First-principles data

| formula | symmetry | theory | E<sub>f</sub> [eV per atom] |
|---|---|---|---|
| Sc2SeO6 | P321 | r2SCAN | -2.4 |